bond-order (force field) gives ZnTe (zinc telluride) a volume of the unit cell (Z = 4) of 219.1 Å³.
AM05 predicts that TaAg in Cmmm has a volume of the unit cell of 68.25 Å³, a number of formula units Z of 2 and a volume per atom of 17.06 Å³.
r2SCAN predicts that Hf$_{2}$FeP in P2$_{1}$/m has a volume of the unit cell of 129.4 Å³ and a number of atoms in the cell of 8.
r2SCAN gives NiGe (nickel germanide) in P4/nmm a volume of the unit cell of 51.88 Å³ and a number of atoms in the cell of 4.
HSE06+D3 gives AgHgNO$_{3}$ in P$\bar{6}$m2 a volume of the unit cell of 91.02 Å³ and a number of formula units Z of 1.
r2SCAN gives ZrNb3C4 in R-3m a volume of the unit cell (hexagonal axes) of 279.8 Å³, a number of formula units Z of 3 and a volume per atom of 11.66 Å³.
r2SCAN+U predicts that ZnFe$_{3}$O$_{6}$ in P1 has a volume of the unit cell (Z = 2) of 201.4 Å³.
WC predicts that YAuZn4 in F-43m has a volume of the unit cell of 399.4 Å³ and a number of formula units Z of 4.
HSE06 gives Hf$_{2}$Zr$_{4}$B$_{3}$C in C2 a volume of the unit cell (Z = 2) of 329.6 Å³ and a volume per atom of 16.48 Å³.
PBEsol gives CdAs$_{2}$ (cadmium diarsenide) in P2$_{1}$/c a volume of the unit cell (24 atoms) of 646.3 Å³ and a volume per atom of 26.93 Å³.
PBEsol gives BaPbLaPO6 in F-43m a volume of the unit cell of 538.5 Å³ and a number of atoms in the cell of 40.
PBE predicts that Mn$_{3}$Pt$_{4}$Ga in P4/mmm has a volume of the unit cell (8 atoms) of 117.9 Å³.
r2SCAN predicts that Li$_{7}$Rh in Cmm2 has a volume of the unit cell (Z = 2) of 258.1 Å³.
BLYP+D3 gives MgO (magnesium oxide) in P4$_{2}$/mnm a volume of the unit cell of 103.4 Å³ and a number of atoms in the cell of 8.
PET-OMat-S (machine-learned potential) predicts that ScInN$_{2}$ in P4/mmm has a volume of the unit cell of 49.30 Å³ and a number of atoms in the cell of 4.
r2SCAN+D3(BJ) gives OsHBr$_{6}$ in C2/m a volume of the unit cell of 435.3 Å³, a number of atoms in the cell of 16 and a volume per atom of 27.20 Å³.
MACE-MPA-0 (machine-learned potential) gives LaCoC$_{2}$ in Cc a volume of the unit cell (16 atoms) of 217.6 Å³.
r2SCAN+rVV10 predicts that KNdZnTe$_{3}$ in Cmcm has a volume of the unit cell of 810.0 Å³ and a number of formula units Z of 4.
CHGNet 0.3.0 (machine-learned potential) gives α-titanium in P6$_{3}$/mmc a volume of the unit cell of 34.87 Å³, a number of atoms in the cell of 2 and a volume per atom of 17.44 Å³.
PBEsol gives Ti4CN3 in P-3m1 a volume of the unit cell of 75.73 Å³ and a number of atoms in the cell of 8.
r2SCAN+U predicts that BaMgNiF$_{7}$ in P2$_{1}$/c has a volume of the unit cell of 503.6 Å³, a number of formula units Z of 4 and a volume per atom of 12.59 Å³.
MACE-MPA-0 (machine-learned potential) gives CsBe$_{4}$P$_{3}$ in P4/mmm a volume of the unit cell of 136.0 Å³ and a number of atoms in the cell of 8.
PBE gives Cu$_{2}$NiAg in F$\bar{4}$3m a volume of the unit cell of 211.0 Å³ and a number of atoms in the cell of 16.
r2SCAN+U gives orthorhombic gadolinium nickelate a volume of the unit cell (20 atoms) of 217.0 Å³.